Simulation summary

SG4 run on FeB-type titanium monoboride finished: unit-cell volume = 83.26 Å³, number of atoms in the cell = 8
PET-OMat-S (machine-learned potential) run on orthorhombic InVO4 (indium vanadate) [Cmmm] finished: unit-cell volume = 141.3 Å³, number of formula units Z = 2
MACE-MPA-0 (machine-learned potential) run on tetragonal Nb7Si [I4/mmm] finished: unit-cell volume = 278.3 Å³, number of formula units Z = 2
GGA-PBEsol run on tetragonal ordered GaTe0.5S0.5 [P4/mmm] finished: unit-cell volume = 84.54 Å³, number of atoms in the cell = 4, volume per atom = 21.13 Å³